Calculated properties

Calculations on the AuSeO3 (010) surface (space group P-1) (outermost layer Se, subsurface O) with r²SCAN+rVV10 yield a cleavage energy of 29.8 meV/Å² and a directionally averaged tensile surface stress of 0.4 N/m.
With r²SCAN+rVV10, we obtain for the IrSbSe4 (100) surface (space group C2/m) (outermost layer Se, subsurface Se and IrSb) a cleavage energy of 20.6 meV/Å² and a directionally averaged tensile surface stress of 0.2 N/m.
Calculations on the Sm(NH2SO3)3·H2O (010) surface (space group P-1) (outermost layer H, subsurface N) with r²SCAN+rVV10 (remark: 4f levels left out) yield a cleavage energy of 25.7 meV/Å², an occupied surface-state energy relative to the VBM of 0.11 eV and a directionally averaged tensile surface stress of -0.1 N/m.